compound; symmetry; method; remark; result
AgCl₆CrRb₂; P3̄m1, #164; r²SCAN+U+rVV10; -; magnetic moment 0.00 μB per formula unit
elpasolite CeCl₆Cs₂Li; -; r²SCAN+U; -; magnetic moment 1.0 μB/formula unit
CaWMnP2; I-4m2; DFT-LDA; another spin order may be lower; magnetic moment 2.06 μB/formula unit
RhSiY; Pnma, #62; r²SCAN+rVV10; -; total magnetic moment per formula unit 0.00 μB
CrKMo₂O₈; P3̄m1, #164; r2SCAN meta-GGA; -; total magnetic moment 0.00 μB/formula unit
Cr₄GeSiW₂; P4/mmm, #123; DFT-LDA; another spin order may be lower; magnetic moment 1.94 μB per formula unit
AsCuLi₂S₄; I4̄, #82; r2SCAN meta-GGA; -; magnetic moment per formula unit 0.00 μB
HfTaCo4; F-43m; r2SCAN meta-GGA; -; total moment μ_tot 4.82 μB per formula unit
V2MoO8; Cm; r2SCAN meta-GGA; -; net moment 0.00 μB/formula unit
inverse Heusler Mn₂RuSi; -; DFT (PBEsol); "doubtful; other calculations of this phase find no net moment"; magnetic moment 2.02 μB per formula unit
F₁₂FeTa₂; P1̄, #2; r²SCAN+U+rVV10; -; net moment 4.00 μB/formula unit
Ti3InN; Pm-3m; r2SCAN meta-GGA; -; total spin moment 0.00 μB per formula unit
Si₆TcTi₂; C222, #21; r2SCAN meta-GGA; -; total magnetic moment 0.00 μB/formula unit
MnGeCl6; R3; rev-vdW-DF2; another spin order may be lower; total moment μ_tot 5.00 μB per formula unit
K2NaCr3F12; R-3m; r2SCAN meta-GGA; another spin order may be lower; total magnetic moment per formula unit 3.01 μB
TiB4; Cmcm; DFT (PBE); -; net moment 0.00 μB/formula unit
La₂O₅Pd₂; P4₂/m, #84; r2SCAN meta-GGA; -; magnetic moment per formula unit 0.00 μB
NbB (niobium monoboride); R3̄m, #166; r2SCAN meta-GGA; -; net moment per formula unit 0.00 μB
CaCr₃O₇; Pmmn, #59; PBE+U; another spin order may be lower; total spin moment per formula unit 6.00 μB
AgAlGeSe₄; I4̄, #82; r2SCAN meta-GGA; -; magnetic moment per formula unit 0.00 μB
Co₃Ge₂Ni₂Si₃; Cmmm, #65; DFT (PBE); another spin order may be lower; total spin moment 1.39 μB/formula unit
BNi₄Pr; P6/mmm, #191; r2SCAN meta-GGA; 4f moments left out; total spin moment 0.00 μB/formula unit
NiPrSi₂; Cmcm, #63; DFT (PBE); 4f moments left out; magnetic moment per formula unit 0.00 μB
BaBeHP; P3m1, #156; r2SCAN meta-GGA; -; total magnetic moment 0.00 μB per formula unit